{"formula": "Ba3Cu2Zn2As4", "sg": "P-3m1", "xc": "GW (G0W0@HSE06)", "quasiparticle weight at valence top": 0.77, "quasiparticle weight at conduction bottom": 0.79}